Formula & Symmetry & Functional & Result \\
\hline
NaTl2AsCl6 & R-3 & r2SCAN+rVV10 & field gradient Vzz (As) 0.023 ×10²¹ V/m²; field gradient's asymmetry (As) 0.00; quadrupole coupling size (As) 0.169 MHz; highest NQR line (As) 0.085 MHz; field gradient Vzz (Cl) 12.3 ×10²¹ V/m²; field gradient's asymmetry (Cl) 0.02 \\
C17H17BrO3 & P-1 & r2SCAN+rVV10 & field gradient Vzz (Br) 71.8 ×10²¹ V/m²; field gradient's asymmetry (Br) 0.08; quadrupole coupling size (Br) 536 MHz; highest NQR line (Br) 268 MHz \\
CaFe2Ga2C & P4/mmm & r²SCAN & field gradient Vzz (Ca) 0.53 ×10²¹ V/m²; field gradient's asymmetry (Ca) 0.09; quadrupole coupling size (Ca) 0.520 MHz; highest NQR line (Ca) 0.111 MHz; field gradient Vzz (Fe) -4.01 ×10²¹ V/m²; field gradient's asymmetry (Fe) 0.23 \\
Mg3Ru2Ga3 & P-62m & r²SCAN & field gradient Vzz (Mg) 1.87 ×10²¹ V/m²; field gradient's asymmetry (Mg) 0.31; quadrupole coupling size (Mg) 9.01 MHz; highest NQR line (Mg) 2.66 MHz; field gradient Vzz (Ru) -3.58 ×10²¹ V/m²; field gradient's asymmetry (Ru) 0.00 \\
YAg4Al8 & I4/mmm & r²SCAN & field gradient Vzz (Ag) 1.78 ×10²¹ V/m²; field gradient's asymmetry (Ag) 0.81 \\
Nb6RhSn & Pm-3 & r²SCAN & field gradient Vzz (Nb) -7.44 ×10²¹ V/m²; field gradient's asymmetry (Nb) 0.83; quadrupole coupling size (Nb) 57.5 MHz; highest NQR line (Nb) 9.03 MHz; field gradient Vzz (Rh) 0.00 ×10²¹ V/m²; field gradient Vzz (Sn) 0.00 ×10²¹ V/m² \\
ordered GeSe0.2S0.8 & C2/m & r²SCAN & field gradient Vzz (Se) -2.80 ×10²¹ V/m²; field gradient's asymmetry (Se) 0.93 \\
Sr2Zn2SnSi & P-6m2 & r²SCAN & field gradient Vzz (Sr) -0.58 ×10²¹ V/m²; field gradient's asymmetry (Sr) 0.00; quadrupole coupling size (Sr) 4.31 MHz; highest NQR line (Sr) 0.718 MHz; field gradient Vzz (Si) -1.80 ×10²¹ V/m²; field gradient's asymmetry (Si) 0.00 \\